{"formula": "Ta₆PtAl", "sg": "Pm3̄", "case": "(221) face", "xc": "r2SCAN meta-GGA", "work function [eV]": 4.03}
{"formula": "ErRh₃Si₂", "sg": "Imma", "case": "(110) face, outermost layer a half layer of Si, subsurface Rh", "xc": "r2SCAN meta-GGA", "work function [eV]": 4.72}
{"formula": "NbMoS₂Se₂", "sg": "C2/m", "case": "2D sheet, 2-layer-thick film", "xc": "r2SCAN+D3(BJ)", "work function [eV]": 5.96}
{"formula": "RhGa₃", "sg": "P4₂/mnm", "case": "(111) face, outermost layer a half layer of Ga, subsurface Ga", "xc": "r2SCAN meta-GGA", "work function [eV]": 4.53}
{"formula": "Mn₂Si₃", "sg": "P4̄c2", "case": "(001) face", "xc": "r2SCAN meta-GGA", "work function [eV]": 3.75}
{"formula": "LaCoPdP₂", "case": "(110)-oriented slab, film thickness ca. 8 Å, Miller indices {100} in the underlying tetragonal lattice, Ni substitution at the outermost Co positions", "xc": "DFT (PBEsol)", "work function [eV]": 4.03}
{"formula": "Ni₂AuIn₂", "sg": "P4/mbm", "case": "(100) face, 13.7-Å-thick slab", "xc": "DFT (PBEsol)", "work function [eV]": 4.31}
{"formula": "La₃NiSi₃", "sg": "Imm2", "case": "(010) face, 6.5-Å-thick slab", "xc": "EV93", "work function [eV]": 3.24}